crystal & symmetry & case & method & remark & result \\
\hline
21R-carborundum & - & evaluated at temperature T = 600 K & DFT-r2SCAN & - & κ$_L$ along a in a single 100 nm grain 68 W/m-K; single-grain lattice thermal conductivity κ$_l$ (b axis, 100 nm grain) 68 W/m-K; c-axis lattice thermal conductivity of a single 100 nm grain 44 W/m-K \\
brownmillerite Sr2In2O5 & Ima2 & - & DFT-r2SCAN & - & stiffness coefficient c$_{11}$ 161 GPa; stiffness coefficient c$_{12}$ 91.2 GPa; stiffness coefficient c$_{13}$ 75.9 GPa; stiffness coefficient c$_{22}$ 185 GPa; stiffness coefficient c$_{23}$ 71.7 GPa; stiffness coefficient c$_{33}$ 174 GPa \\
Cu$_{10}$Te$_4$S$_{13}$ & Cm & Ni$_\text{Cu}$, 2a position with (x, y, z) = (0, 0, 0) & r2SCAN with HSE06 band edges & further charges may be stable & (0/-) defect level above the top of the valence band 0.92 eV; (0/-) defect level below the bottom of the conduction band 0.33 eV \\
K₂UCl₄F₂ & P1̄ & - & r2SCAN+U & - & occupation n_3p per K atom 6.0; occupied K 3p band centre relative to the VBM -12.93 eV; occupation n_6d per U atom 1.4; occupied U 6d band centre relative to the VBM -4.08 eV; occupation n_5f per U atom 2.7; occupied U 5f band centre relative to the VBM -1.00 eV \\
cubic Laves phase LuFe$_2$ & - & - & DFT-r2SCAN & - & density ρ 10.1 g/cc \\
VNi$_3$(001) contact on Ba$_4$Sb$_2$O(001) & - & - & r2SCAN+rVV10 with HSE06 band edges & this method failed a lab check: a barrier's change between two metals on one substrate & n-type barrier height -0.08 eV; p-type barrier height 1.04 eV \\
B2 CoFe & - & -3% equibiaxial strain in (111), other strain components zero & PBEsol+DMFT & - & largest long-lived d-shell local moment in the paramagnetic state 2.254 μB; largest instantaneous d-shell magnetic moment 2.579 μB \\
NpSb$_2$O$_6$ & C2/m & - & r2SCAN+rVV10 & - & Np-site μ$_{spin}$ magnitude (incl. SOC) 0.77 μB \\
Ni2B & I4/mcm & -2% biaxial strain in the (001) plane & DFT-HSE06 & - & mean density of states in a window of roughly ±0.2 eV centred on E$_F$ 0.349 states/eV per atom; E(ε) − E(0) 11.14 meV/atom; average in-plane stress (tensile positive) -11.10 GPa \\
Ta$_2$GaC(0001) on top of NiSi$_2$(110) & - & - & r2SCAN+rVV10 & - & ideal work of separation (W$_{sep}$) 4.38 J/m2; shortest film–substrate distance 2.52 Å; contact potential difference (CPD) 0.41 eV \\
WTi$_2$S$_2$Se$_4$ & Cm & - & rVV10 & - & minimum optical phonon frequency ω$_{min}$ at the Γ point (imaginary modes negative) 64.44 cm-1 \\
Tl$_3$CdMn$_2$Cl$_9$ & P-3m1 & - & r2SCAN+U+rVV10 & - & m$_e$* 0.40 mₑ \\
Y$_{11}$Ir$_4$In$_9$ & Cmmm & - & DFT-r2SCAN & - & Fermi-level DOS projected onto Y 4d orbitals (per eV per Y atom) 0.61; Fermi-level DOS projected onto Ir 5d orbitals (per eV per Ir atom) 0.35; Fermi-level DOS projected onto In 5s orbitals (per eV per In atom) 0.026; Fermi-level DOS projected onto In 5p orbitals (per eV per In atom) 0.33 \\
CuVMo$_3$S$_8$ & Pnnm & - & DFT-r2SCAN & - & density ρ 4.70 g/cc; decomposition energy ΔE$_d$ (compound minus competing phases) 45 meV/atom; energy of cohesion 4.69 eV per atom \\
SnH$_2$Br$_2$ & C2/c & - & r2SCAN+D3(BJ) & doubtful & hole conductivity effective mass (directional harmonic mean) 1.851 mₑ \\
Sr$_3$Pd$_2$Au$_3$ & Cmcm & - & DFT-r2SCAN & - & R at λ = 450 nm 41 %; R at λ = 550 nm 42 %; R at λ = 633 nm 48 %; R at λ = 650 nm 49 % \\
LaRuZnGa$_2$ & P4/mmm & - & DFT-r2SCAN & - & CIELAB lightness L* 72; redness (a*) -3; CIE b* 0.00; chroma (C*$_{ab}$) 3 \\
GaAlN2 & Pmc21 & N vacancy, site 2b at 0.5 0.34 0.87 & r2SCAN with HSE06 band edges & further charges may be stable & ZPL of the conduction-band-to-defect transition (initial charge state +2) 3.69 eV; lattice relaxation energy for electron capture by the +2 charge state 1.01 eV; average phonon energy for electron capture in charge state +2 46 meV; Huang–Rhys factor S (lower bound, electron capture, q = +2) 22.0; classical activation energy for non-radiative electron capture by a centre of charge +2 1.78 eV; PL band maximum ħω_max for radiative capture of a CBM electron in charge state +2 2.68 eV \\
Y$_2$NiZn$_7$ & P-4m2 & - & DFT-r2SCAN & - & unscreened plasma frequency 5.55 eV; RMS Fermi velocity 6.03 ×10⁵ m/s; ρλ 9.96 ×10⁻¹⁶ Ω m²; minimum plasma frequency 4.41 eV; highest plasma frequency ω$_p$ in any direction 6.04 eV; resistivity × MFP along the best axis 8.31 ×10⁻¹⁶ Ω m² \\
Sr$_9$Tl$_4$H & I4/m & - & DFT-r2SCAN & - & average volume per atom 36.2 A^3/atom \\
Hf$_3$SiN & Cmcm & - & DFT-r2SCAN & - & Im ε$_{inter}$ at ħω = 0.5 eV 49; Im ε$_{inter}$ at ħω = 0.75 eV 34; Im ε$_{inter}$ at ħω = 1 eV 30; Im ε$_{inter}$ at ħω = 1.25 eV 26; Im ε$_{inter}$ at ħω = 1.5 eV 22; Im ε$_{inter}$ at ħω = 2 eV 17 \\
In6Ga2PNAs6 & P1 & - & AM05 & doubtful: it includes the strain energy of another functional's geometry & excess enthalpy over a mechanical mixture of Cm In$_3$GaNAs$_3$ and Cm In$_3$GaPAs$_3$ 6.878 meV/atom \\
LiFeTi$_2$O$_6$ & R3 & - & DFT-PBEsol & not the ground state & minimum optical phonon frequency ω$_{min}$ at the Γ point (imaginary modes negative) 201.2 cm-1 \\
Ba$_2$Au$_3$ & Cmcm & - & DFT-r2SCAN & - & total magnetic moment per atom 0.00 μB/atom \\